DFT results

[r2SCAN+rVV10] monoclinic RhSnS4 (C2/m): colour CIELAB (L*) = 62, colour CIELAB (a*) = 0.00, colour CIELAB (b*) = -10, colour CIELAB (C*) = 10
[HLE17] Ti3Pd3GeSi2 (Imm2): theoretical band gap = 0.54 eV
[hybrid DFT (HSE06)] trigonal Cs3Li2YBr9 (P-3m1): theoretical gap of one spin = 5.45 eV
[hybrid DFT (HSE06)] SrPdPt2O6 (Cmmm), +3% biaxial strain in the (100) plane: lowest optical phonon at the zone centre (negative if imaginary) = 110.3 cm⁻¹
[DFT (r2SCAN)] rhombohedral sodium tantalate (NaTaO3) (R3c) (remark: doubtful): hole mass (harmonic mean over directions) = 6.156 m_e
[DFT (r2SCAN)] trigonal SrGaGeH (P3m1): field gradient Vzz (H) = 0.36 ×10²¹ V/m², field gradient's asymmetry (H) = 0.00, quadrupole coupling size (H) = 0.025 MHz, highest NQR line (H) = 0.019 MHz
[r2SCAN with HSE06 band edges] tetragonal Ag2MgSnS4 (P-42m), N substituting for S: zero phonon line (hole capture at charge -1) = 0.90 eV, relaxation energy (hole capture at charge -1) = 0.24 eV, emission peak if radiative (hole capture at charge -1) = 0.65 eV
[DFT (r2SCAN)] tetragonal Hf4CoCu (P4/mmm): resistivity times mean free path along worst axis = 26.9 ×10⁻¹⁶ Ω m², spin polarisation of current = 6 %
[r2SCAN+U+rVV10] triclinic KTi2Br8 (P-1): distance to the next valence band of its spin = 0.05 eV
[DFT (PBEsol)] tetragonal ordered InP0.75As0.25 (P-4m2), neutral missing As atom, 32-atom cell, μ_i = μ_i(pure element): formation energy = 2.47 eV
[DFT (r2SCAN)] monoclinic BaZrGeO5 (C2/c) (remark: elastically unstable): elastic constant (C44) = -13.7 GPa, elastic constant (C55) = 73.1 GPa, elastic constant (C66) = 44.0 GPa, elastic constant (C15) = 47.1 GPa, elastic constant (C25) = 5.9 GPa, elastic constant (C35) = -20.2 GPa
[r2SCAN+rVV10] KCdGeAs2 (P-1), (100) surface, ending in K over K and 2 As, from the bulk band edges: surface ionization energy = 2.76 eV
[DFT (r2SCAN)] tetragonal CdInAlSe4 (I-4): shear modulus = 17 GPa, Young's modulus = 44 GPa
[DFT (r2SCAN)] monoclinic Cs2CaCl4 (P2_1/c), treated as non-magnetic: density = 2.78 g/cm³, cohesive energy = 3.66 eV/atom
[r2SCAN+rVV10 shifted to the HSE06 gap] triclinic C20H22N2O (P1): refractive index at 589 nm (at 20° from c) = 1.72, refractive index at 589 nm (nearly perpendicular to the bc plane) = 1.78, refractive index at 589 nm (at 14° from b) = 1.82
[r2SCAN+U] monoclinic Ag2MgCoF6 (P2_1/c): energy above hull = 2 meV/atom, density = 5.60 g/cm³
[r2SCAN+rVV10 shifted to the HSE06 gap] tetragonal K2HgSnTe4 (I-42m): refractive index at 589 nm (across c) = 3.19, refractive index at 589 nm (along c) = 4.32
[r2SCAN+U] CrTiO3 (C2): volume = 10.3 Å³ per atom
[r2SCAN+rVV10] tetragonal AgMn2GeTe4 (I-42m): nearest neighbours (Mn–Te) = 2.70 Å, nearest neighbours (Ge–Te) = 2.73 Å, nearest neighbours (Ag–Te) = 2.78 Å
[DFT (r2SCAN)] Pd5Sn2 (Cccm): absorption of a small sphere in water (400 to 700 nm) = 20 μm²/μm³, absorption of a small sphere in water (700 to 1350 nm) = 5.1 μm²/μm³
[DFT (r2SCAN)] trigonal ZnSnTeO6 (P-31c): mean Bader charge (Zn) = 1.40 e, mean Bader charge (Sn) = 2.65 e, mean Bader charge (Te) = 3.47 e, mean Bader charge (O) = -1.25 e
[DFT (r2SCAN)] tetragonal CuAl2AsSe2 (I-4m2): lattice thermal conductivity along a at 300 K by the Boltzmann equation in r2SCAN = 10.04 W/(m K), lattice thermal conductivity along b at 300 K by the Boltzmann equation in r2SCAN = 10.04 W/(m K), lattice thermal conductivity along c at 300 K by the Boltzmann equation in r2SCAN = 4.79 W/(m K), free path beyond which half of the heat is carried at 300 K by the Boltzmann equation in r2SCAN = 92.8 nm, mean lattice thermal conductivity with one isotope of each element at 300 K by the Boltzmann equation in r2SCAN = 8.41 W/(m K), share of the heat-carrying phonons' scattering that is by four-phonon collisions at 300 K by the Boltzmann equation in r2SCAN = 15.9 %
[DFT (r2SCAN)] tetragonal PuIr4B4 (P4_2/n): theoretical band gap with spin-orbit coupling = 0.00 eV
[r2SCAN+rVV10] monoclinic C29H20CoN2O3P (C2): electron mass (along b) = 6.0 m_e
[WC] monoclinic MgIn2 (Cm), (010) surface plane, t_film = 10.0 Å: work function = 3.52 eV
[DFT (r2SCAN)] K3Ca2PtO6 (C2/m): magnetisation = 0.066 T, spin polarisation at Fermi level = -100 %
[r2SCAN+rVV10] a-AlSiLaOx (Al:Si:La = 67:17:16) (remark: a learned potential made the glass): harmonic heat capacity (500 K) = 0.765 J/(g K), harmonic heat capacity (600 K) = 0.804 J/(g K)
[r2SCAN+rVV10] tetragonal AlInP2(112) [zincblende (110)]/tetragonal AlGaAs2(112) [zincblende (110)] heterostructure, lattice match 2 (remark: not checked against measurements): valence offset (film less substrate) = -0.36 eV, conduction offset (film less substrate) = 0.07 eV
[r2SCAN+SOC] tetragonal Ni4PdPt4 (I4/mmm): magnetic anisotropy constant = 2.86 MJ/m³, magnetic anisotropy energy = 0.54 meV per magnetic atom, magnetic anisotropy field = 16 T, magnetic hardness parameter = 4.12, bound on the energy product = 42 kJ/m³, spin magnetisation = 0.46 T
[DFT (r2SCAN)] tetragonal ErZrSb (I4/mmm), (101) surface plane, half a plane of Zr termination above Er: tensile surface stress averaged over directions = 1.0 N/m
[DFT (r2SCAN)] triclinic LaB2O4Cl (P-1): electronic permittivity = 3.26, ionic permittivity = 6.82, refractive index = 1.81, birefringence = 0.054, reflectance below the gap = 0.082, electronic polarisability = 11.1 Å³ per formula unit
[DFT (r2SCAN)] monoclinic RhCu2 (Cm): volume = 12.4 Å³ per atom